Simulation summary

## Mn₂OsC₂ in P4/mbm
PBE results
net moment per formula unit: 0.00 μB

## AgCuCoO₂ in Pnma
PBE+U results
remark: another spin order may be lower
net moment per formula unit: 2.75 μB